Computed values

S2SnZn (space group No. 99) by rev-vdW-DF2 -> volume of the conventional unit cell (Z = 1) 89.79 Å³, volume per atom 22.45 Å³
hcp Al by EAM (force field) -> cell volume 33.55 Å³, number of atoms in the cell 2, volume per atom 16.78 Å³
ZrAuZn2 (space group Fm-3m) by r2SCAN -> unit cell volume 262.9 Å³, number of atoms in the cell 16
Bi2PuS6Tl3 (space group No. 12) by r²SCAN+rVV10 -> volume of the unit cell 644.9 Å³, number of atoms in the cell 24
Pd4Ti3 (space group No. 139) by r2SCAN -> conventional cell volume 217.3 Å³, number of formula units Z 2, volume per atom 15.52 Å³
O4SiSn (space group No. 20) by r2SCAN -> unit cell volume 385.8 Å³, number of formula units Z 4, volume per atom 16.08 Å³
TaCr2BC (space group Pmc21) by MACE-MPA-0 (machine-learned potential) -> cell volume 99.51 Å³, number of formula units Z 2, volume per atom 9.951 Å³
AlPd2Sr (space group No. 59) by r2SCAN -> cell volume V 176.5 Å³, number of formula units Z 2
AsLiYb (space group No. 62) by r2SCAN -> unit cell volume 238.3 Å³, number of formula units Z 4, volume per atom 19.86 Å³
beta-BeO by r2SCAN -> conventional cell volume (8 atoms) 56.96 Å³
lizardite-2H1 (H4Mg3O9Si2) by r²SCAN+rVV10 -> cell volume (36 atoms) 351.4 Å³
Zr2Nb2Zn (space group P4/mmm) by r2SCAN -> conventional cell volume (10 atoms) 192.3 Å³, volume per atom 19.23 Å³